{"formula": "RbO3I", "sg": "R3m", "xc": "DFT-PBEsol", "remark": "without LO-TO splitting", "highest zone-center phonon [cm⁻¹]": 703}